First-principles data

CaCu2O4 [I41/a], (211) surface by r2SCAN+U -> surface ionisation energy 5.74 eV
InSiSe3 [C2/m], (001) surface, ending in Se over Si, from the bulk band edges by r2SCAN+rVV10 -> surface ionisation energy 5.41 eV
Al$_{2}$SiTe [I$\bar{4}$2d, tetragonal], (110) surface plane by r²SCAN -> surface ionisation energy 5.14 eV
yavapaiite-type BaGe(PO$_{4}$)$_{2}$, (11$\bar{2}$) surface plane, terminated by O over O and 2 O, from the bulk band edges by HSE06 -> surface ionisation energy 8.93 eV
sodium tellurite [P2$_{1}$/c, monoclinic], (100) surface plane, terminated by O over Na$_{2}$TeO, from the bulk band edges by r²SCAN -> surface ionisation energy 4.85 eV
SrGa$_{4}$O$_{7}$ [C2/c, monoclinic], (110) surface plane, terminated by GaO over O, from the bulk band edges by r²SCAN -> surface ionisation energy 6.40 eV
Cu$_{2}$GaAlTe$_{4}$ [I$\bar{4}$, tetragonal], (101) surface plane, terminated by Cu over Te, Cu, Te and Ga, from the bulk band edges by HSE06 -> surface ionisation energy 5.20 eV
Mg$_{3}$Fe$_{2}$O$_{7}$ [Cmc2$_{1}$, orthorhombic], (110) surface plane, terminated by O over Mg and O, from the bulk band edges by HSE06 -> surface ionisation energy 6.84 eV
NaPrTe2 [Fd-3m], (211) surface, ending in half a plane of NaPrTe2 over NaPrTe2, from the bulk band edges by HSE06 (remark: 4f levels left out) -> surface ionisation energy 5.12 eV
SrCr$_{2}$O$_{4}$ [Pmmn, orthorhombic], (201) surface plane, terminated by Sr (out of SrO$_{8}$) over 8 O (out of SrO$_{8}$) and Sr$_{2}$Cr$_{8}$, from the bulk band edges by r2SCAN+U -> surface ionisation energy 4.73 eV
LiSiB$_{6}$ [Cmce, orthorhombic], (001) surface plane, terminated by LiB$_{2}$ over B, from the bulk band edges by HSE06 -> surface ionisation energy 5.74 eV
HgCdSe2 [I-42d], (101) surface, ending in half a plane of Hg over Se and Cd, from the bulk band edges by r2SCAN+rVV10 -> surface ionisation energy 5.93 eV
SiTeS [P2$_{1}$/c, monoclinic], (100) surface plane, terminated by Te over S, from the bulk band edges by r2SCAN+rVV10 -> surface ionisation energy 5.75 eV
Sr$_{2}$SnS$_{4}$ [Ama2, orthorhombic], (100) surface plane, terminated by half a plane of Sr over S, from the bulk band edges by r2SCAN+rVV10 -> surface ionisation energy 5.26 eV
TiFeRhAl [F$\bar{4}$3m, cubic], (110) surface plane, terminated by TiFeRhAl over TiFeRhAl, from the bulk band edges by r²SCAN -> surface ionisation energy 4.44 eV
cubic perovskite potassium manganese fluoride, (210) surface plane, terminated by KF over MnF$_{2}$, from the bulk band edges by HSE06 -> surface ionisation energy 5.27 eV